C5H3N3O5 [Pna21, no. 33] / r²SCAN+rVV10 / calculated smallest direct gap 2.69 eV
Au5BaIn [R-3m, no. 166] / DFT-r2SCAN / real part of the dielectric function at 633 nm -9.5 / Im(ε) at 633 nm 16
Ca2P2Pt [C2/m, no. 12] / DFT-r2SCAN / interband imaginary permittivity ε″ at 3 eV 7.6 / interband imaginary permittivity ε″ at 5 eV 7.1
In2O3(100) [Ia-3]/SiO2(01-11) [P3221] junction / r²SCAN+rVV10 with HSE06 band edges / valence band offset E_v(film) − E_v(substrate) 2.57 eV / conduction band offset E_c(film) − E_c(substrate) -2.69 eV